DFT results

Task: estimate the r2SCAN+rVV10 result for Y3SeBr7 (P3m1).
Answer: E_form -2.12 eV atom⁻¹

Q: What does r2SCAN meta-GGA give for TiPd5Ge (P4/mmm)?
A: The E_form is -0.61 eV atom⁻¹.

Task: estimate the PET-OMat-S (machine-learned potential) result for Hf2Co2SiGe3 (Amm2).
Answer: E_form -0.39 eV atom⁻¹

Task: estimate the r2SCAN+rVV10 result for Fr2SrCdAt6 (P21/c).
Answer: E_form -1.29 eV atom⁻¹

Q: What does r2SCAN meta-GGA give for NaMg3Si4O11F (C2)?
A: The E_form is -3.07 eV atom⁻¹.

Q: What does r2SCAN meta-GGA give for La2Pt3ZnGe4 (P-4m2)?
A: The E_form is -0.95 eV atom⁻¹.

Task: estimate the r2SCAN+rVV10 result for CdIBr2 (P-1).
Answer: E_form -0.73 eV atom⁻¹

Task: estimate the r2SCAN meta-GGA result for BaCuAl (Pnma).
Answer: E_form -0.11 eV atom⁻¹